r2SCAN run on FePt2Zn(001) slab (space group P4/mmm, #123), terminated by a half layer of Zn, with Pt beneath finished: work function = 4.20 eV
r2SCAN+rVV10 run on Zr3Te4(40-1) slab (space group C2/m, #12), Te-terminated, with Zr and Zr beneath finished: work function = 3.59 eV
r2SCAN run on ScPd2Si2 (space group I4/mmm), (103) surface finished: work function = 4.35 eV
r2SCAN+rVV10 run on K2Ag (space group P63/mmc), (0001) surface finished: work function = 2.49 eV
LDA run on Sc3SeS2(001) slab (space group Immm, #71), 22.2 Å film finished: work function = 3.27 eV
PBEsol run on TiMo (space group Pmmn), (010) surface, 4.7 Å film finished: work function = 3.68 eV
r2SCAN run on V3GeC(010) slab (space group Cmcm, #63), terminated by a half layer of Ge, with Ge beneath finished: work function = 5.10 eV
r2SCAN run on BaSrZnAl(11-20) slab (space group R3m, #160), 4.5 Å film finished: work function = 2.59 eV
r2SCAN+rVV10 run on Sr3PtBi2 (space group Pnma), (101) surface finished: work function = 2.67 eV
r2SCAN run on BaMg5Sn2(121) slab (space group Immm, #71) finished: work function = 3.60 eV
r2SCAN run on BaMg4Sn2(100) slab (space group P42/mnm, #136), terminated by a half layer of Ba, with Mg beneath finished: work function = 2.31 eV
r2SCAN run on FeB-type ZrSi(210) slab finished: work function = 4.13 eV